First-principles data

MACE-MPA-0 (machine-learned potential) gives Ti2MnIr2CoAl2 (space group P-4m2) an enthalpy of formation of -0.76 eV per atom.